Compound	Space group	Theory	Relaxation-time-normalized electrical conductivity of the undoped crystal parallel to the a axis at 900 K [×10¹⁸ per Ω m s]	Undoped electrical conductivity over relaxation time along the b axis at 900 K [×10¹⁸ per Ω m s]	Intrinsic c-axis conductivity normalised by the relaxation time τ at 900 K [×10¹⁸ per Ω m s]
orthorhombic Cs5Nb2S4Cl9	Immm, No. 71	r²SCAN + spin-orbit coupling	0.00023	6.1e-07	9.1e-07